r2SCAN+rVV10 predicts that Ba2 Ca1 Ga2 P4 [No. 12] (T/K = 300) has a frequency below which heat is carried (50%) of 47 cm-1 and a frequency below which heat is carried (90%) of 136 cm-1.
DFT-r2SCAN gives KNaSmTaO5 [P4/nmm] (at 300 K) a frequency below which heat is carried (50%) of 46 cm-1 and a frequency below which heat is carried (90%) of 256 cm-1.
r2SCAN+rVV10 predicts that BaMg2Se3 [Immm] (at 600 K) has a frequency below which heat is carried (50%) of 52 cm-1 and a frequency below which heat is carried (90%) of 164 cm-1.
DFT-r2SCAN predicts that Al1 Cr4 Cu1 Se8 [No. 216] (T/K = 600) has a frequency below which heat is carried (50%) of 44 cm-1 and a frequency below which heat is carried (90%) of 88 cm-1.
DFT-r2SCAN gives NdAlGe2O7 [P21/c] (at 300 K) a frequency below which heat is carried (50%) of 61 cm-1 and a frequency below which heat is carried (90%) of 131 cm-1.
DFT-r2SCAN predicts that Cu1 O6 Ru1 Te1 [No. 15] (T/K = 600) has a frequency below which heat is carried (50%) of 67 cm-1 and a frequency below which heat is carried (90%) of 240 cm-1.
DFT-r2SCAN predicts that Ga1 Mg2 N4 Sb1 [No. 31] (T/K = 600) has a frequency below which heat is carried (50%) of 77 cm-1 and a frequency below which heat is carried (90%) of 212 cm-1.
DFT-r2SCAN gives Al1 La3 S7 Zn1 [No. 173] (T/K = 600) a frequency below which heat is carried (50%) of 37 cm-1 and a frequency below which heat is carried (90%) of 101 cm-1.
r2SCAN+rVV10 gives Ce1 K1 S4 Si1 [No. 4] (T/K = 600) a frequency below which heat is carried (50%) of 32 cm-1 and a frequency below which heat is carried (90%) of 182 cm-1.
DFT-r2SCAN predicts that Ca2 F2 S1 [No. 164] (T/K = 300) has a frequency below which heat is carried (50%) of 106 cm-1 and a frequency below which heat is carried (90%) of 228 cm-1.
DFT-r2SCAN predicts that YAgW2O8 [C2/m] (at 600 K) has a frequency below which heat is carried (50%) of 88 cm-1 and a frequency below which heat is carried (90%) of 705 cm-1.
DFT-r2SCAN gives O3 Pd1 Se1 [No. 62] (T/K = 300) a frequency below which heat is carried (50%) of 51 cm-1 and a frequency below which heat is carried (90%) of 150 cm-1.
r2SCAN+rVV10 predicts that Ba2 Ca2 O1 P2 [No. 139] (T/K = 600) has a frequency below which heat is carried (50%) of 47 cm-1 and a frequency below which heat is carried (90%) of 223 cm-1.
r2SCAN+U predicts that AgCoRhF6 [P312] (at 300 K) has a frequency below which heat is carried (50%) of 49 cm-1 and a frequency below which heat is carried (90%) of 176 cm-1.
r2SCAN+rVV10 predicts that Ir1 S6 Sb3 [No. 11] (T/K = 600) has a frequency below which heat is carried (50%) of 53 cm-1 and a frequency below which heat is carried (90%) of 112 cm-1.
r2SCAN+U predicts that Nd1 O3 Ti1 [No. 62] (T/K = 600) has a frequency below which heat is carried (50%) of 66 cm-1 and a frequency below which heat is carried (90%) of 298 cm-1.
DFT-r2SCAN gives Ca2 Ge1 O4 [No. 14] (T/K = 300) a frequency below which heat is carried (50%) of 67 cm-1 and a frequency below which heat is carried (90%) of 282 cm-1.
DFT-r2SCAN gives Ca1 Ge2 O6 Zn1 [No. 15] (T/K = 600) a frequency below which heat is carried (50%) of 57 cm-1 and a frequency below which heat is carried (90%) of 182 cm-1.
DFT-r2SCAN predicts that Al2 S3 [No. 9] (T/K = 600) has a frequency below which heat is carried (50%) of 57 cm-1 and a frequency below which heat is carried (90%) of 159 cm-1.
DFT-r2SCAN gives ordered Ga0.75Al0.25N [No. 8] (T/K = 300) a frequency below which heat is carried (50%) of 90 cm-1 and a frequency below which heat is carried (90%) of 185 cm-1.
r2SCAN+rVV10 predicts that F3 O1 V1 [No. 14] (T/K = 300) has a frequency below which heat is carried (50%) of 69 cm-1 and a frequency below which heat is carried (90%) of 239 cm-1.
DFT-r2SCAN predicts that orthorhombic BaSi2 [Pnma] (at 600 K) has a frequency below which heat is carried (50%) of 31 cm-1 and a frequency below which heat is carried (90%) of 69 cm-1.
DFT-r2SCAN gives alpha-ZnP2 [P43212] (at 300 K) a frequency below which heat is carried (50%) of 43 cm-1 and a frequency below which heat is carried (90%) of 84 cm-1.
DFT-r2SCAN predicts that UNCl [P4/nmm] (at 300 K) has a frequency below which heat is carried (50%) of 80 cm-1 and a frequency below which heat is carried (90%) of 413 cm-1.
r2SCAN+rVV10 predicts that Ga2 Mg2 S5 [No. 164] (T/K = 300) has a frequency below which heat is carried (50%) of 79 cm-1 and a frequency below which heat is carried (90%) of 146 cm-1.
DFT-r2SCAN predicts that Mn2VSe4 [C2/m] (at 600 K) has a frequency below which heat is carried (50%) of 52 cm-1 and a frequency below which heat is carried (90%) of 133 cm-1.
DFT-r2SCAN gives Ba1 F8 Sc2 [No. 12] (T/K = 300) a frequency below which heat is carried (50%) of 75 cm-1 and a frequency below which heat is carried (90%) of 268 cm-1.
r2SCAN+U predicts that Nb1 O6 Sn1 Ti1 [No. 163] (T/K = 300) has a frequency below which heat is carried (50%) of 69 cm-1 and a frequency below which heat is carried (90%) of 215 cm-1.
DFT-r2SCAN predicts that Mg6 S5 Se1 [No. 12] (T/K = 600) has a frequency below which heat is carried (50%) of 65 cm-1 and a frequency below which heat is carried (90%) of 209 cm-1.
r2SCAN+U gives NiInF6 [P-1] (at 300 K) a frequency below which heat is carried (50%) of 51 cm-1 and a frequency below which heat is carried (90%) of 145 cm-1.
DFT-r2SCAN gives Mg2 P2 Sr1 [No. 164] (T/K = 600) a frequency below which heat is carried (50%) of 69 cm-1 and a frequency below which heat is carried (90%) of 197 cm-1.
r2SCAN+U predicts that CaFe2Si4O12 [C2] (at 600 K) has a frequency below which heat is carried (50%) of 78 cm-1 and a frequency below which heat is carried (90%) of 317 cm-1.